First-principles data

Crystal; Symmetry; Method; Density [g/cm³]; Cohesive energy [eV/atom]; States at Fermi level [per eV per atom]
orthorhombic NaRhSi; Pnma; r²SCAN; 5.24; 4.23; 0.30